First-principles data

At the r2SCAN level, CuZn6Ga in P4/mmm (remark: elastically unstable) shows a D_calc of 7.71 g cm⁻³.
At the r2SCAN level, CrH₂ in I4/mmm shows a density of states at the Fermi energy of 0.18 per eV per atom.
According to r2SCAN+rVV10, Cu2HgSnTeSe3 in Cm has a minimum Cu–Se interatomic distance of 2.40 Å, a minimum Cu–Te interatomic distance of 2.55 Å, a minimum Sn–Se interatomic distance of 2.58 Å and a minimum Hg–Se interatomic distance of 2.69 Å.
At the r2SCAN+rVV10 level, Ba₂Sn in Pnma shows a heat of formation of -0.79 eV/atom.
According to r2SCAN+rVV10, Rb3Ag2Br7 in I4/mmm has an imaginary part of the dielectric constant due to interband transitions at 3 eV of 0.12 and an imaginary part of the dielectric constant due to interband transitions at 5 eV of 0.72.
According to r2SCAN+D3(BJ), GaB₃N₄ in P4̄3m has a heat of formation of -0.81 eV/atom.
According to r2SCAN, Ag₂Zn₂F₇ in P1̄ has a modulus of rigidity (G) of 16.6 GPa, a Young modulus of 40.6 GPa, a ν of 0.22, a D_calc of 5.10 g cm⁻³, a bulk modulus B of 13.7 GPa and a Ranganathan–Ostoja-Starzewski anisotropy index of 4.4.
According to r2SCAN+rVV10, Ba₂CuHfSe₅ in Cmc2₁ has a Ba 5p orbital occupancy per atom of 6.0, an occupied Ba 5p band center relative to the Fermi level of -12.48 eV, a Cu 3d orbital occupancy per atom of 9.6, an occupied Cu 3d band center relative to the Fermi level of -2.28 eV, a Hf 5d orbital occupancy per atom of 2.6 and a Se 4p orbital occupancy per atom of 5.0.
At the HSE06 level, Ti₃AuN in P6₃/mmc shows a calculated energy band gap of 0.00 eV.
At the r2SCAN+rVV10 level, P6/mmm VB2(10-11) on Pnma GeSe(100), fit 2 shows a shortest nearest-neighbor distance across the interface of 1.99 Å and an interface dipole barrier of 0.649 eV.
At the r2SCAN level, Mg₃Pd₆Zn in P2₁/m shows a heat of formation of -0.61 eV/atom.
At the PET-MAD-S 1.6 (machine-learned potential) level, NaIn₃P₂Te₂ in P4̄m2 (on the lattice of AgIn3P2Te2) shows a lowest Γ-point phonon frequency excluding acoustic modes (imaginary reported as negative) of 17.45 cm⁻¹.
At the r2SCAN level, FeCoZnGe in I4̄m2 (remark: metallic, and in good metals electrons carry most of the heat) shows a bulk/shear modulus ratio of 2.34, a speed of longitudinal sound waves of 5.24 km s⁻¹, a transverse sound velocity of 2.73 km s⁻¹, a Debye sound velocity vD of 3.06 km s⁻¹, a Debye temperature of 397 K and a minimum lattice contribution to the thermal conductivity of 1.1 W/(m K).
At the WC level, AsVO₄ in I4₁/a (remark: doubtful: it includes the strain energy of another functional's geometry) shows a heat of formation of -1.68 eV/atom.
At the LDA level, LiScAuTl in F4̄3m (remark: doubtful: the gap is so narrow that the bands may be inverted) shows a directionally averaged hole effective mass (harmonic mean) of 0.360 m₀.
At the r2SCAN+rVV10 shifted to the HSE06 gap level, Rb3ErY2Se6 in C2/m (remark: 4f levels left out) shows an absorption threshold for vertical transitions at α = 1 μm⁻¹ of 3.58 eV, a calculated excess of the optical onset over the energy gap of 0.82 eV, an absorption threshold for vertical transitions at α = 10 μm⁻¹ of 3.65 eV, a direct optical absorption coefficient α at λ = 589 nm of 0.00 per μm and a maximum theoretical PV efficiency for a 0.5-micrometer-thick absorber (direct absorption only) of 0.7 %.